Calculated properties

Q: What does r²SCAN+D4 give for tetragonal zircon bismuth vanadate?
A: The unit-cell volume is 341.0 Å³ and the number of atoms in the cell is 24.

Task: estimate the PBE result for Mg2IrSn (space group F-43m).
Answer: unit-cell volume 284.8 Å³ and number of formula units Z 4

Task: estimate the HSE12s result for Hf2V3Cr (space group R-3m).
Answer: unit-cell volume (hexagonal axes) 282.5 Å³, number of formula units Z 3 and volume per atom 15.69 Å³

Q: What does r2SCAN give for Zr2Co2Cu (space group Immm)?
A: The unit-cell volume is 154.5 Å³ and the number of atoms in the cell is 10.

Task: estimate the CHGNet 0.3.0 (machine-learned potential) result for NaLiNb2O6 (space group R3).
Answer: unit-cell volume (hexagonal axes) 360.6 Å³ and number of formula units Z 3

Task: estimate the PET-MAD-S 1.6+D3(BJ) (machine-learned potential) result for Ag2CdGeSeS3 (space group Cm).
Answer: unit-cell volume 371.5 Å³ and number of formula units Z 2

Task: estimate the SevenNet-0 (machine-learned potential) result for Ta2CrRu (space group P4/mmm).
Answer: unit-cell volume (Z = 1) 61.83 Å³ and volume per atom 15.46 Å³

Q: What does LDA give for SiGe (space group P3m1)?
A: The unit-cell volume is 127.0 Å³, the number of formula units Z is 3 and the volume per atom is 21.17 Å³.

Q: What does r2SCAN give for ScAu (space group Pm-3m)?
A: The unit-cell volume is 38.76 Å³, the number of formula units Z is 1 and the volume per atom is 19.38 Å³.

Q: What does HSE06 give for Ti2MoB2 (space group P4/mbm)?
A: The unit-cell volume (10 atoms) is 113.2 Å³.

Task: estimate the r2SCAN result for ScSbO4 (space group I41md).
Answer: unit-cell volume (Z = 4) 284.4 Å³

Task: estimate the PBEsol result for FeIrZn4 (space group C2/m).
Answer: unit-cell volume 156.5 Å³ and number of atoms in the cell 12

Q: What does MS0 give for ScP2 (space group P6/mmm)?
A: The unit-cell volume is 51.06 Å³ and the number of atoms in the cell is 3.

Q: What does PBEsol give for neodymium gallate (NdGaO3) (space group Pm-3m)?
A: The unit-cell volume is 56.01 Å³ and the number of formula units Z is 1.

Q: What does PBEsol give for CeNi2Al3 (space group P6/mmm)?
A: The unit-cell volume (Z = 1) is 94.80 Å³ and the volume per atom is 15.80 Å³.

Q: What does PBEsol give for Sc2HfZn6 (space group P6/mmm)?
A: The unit-cell volume is 148.0 Å³ and the number of formula units Z is 1.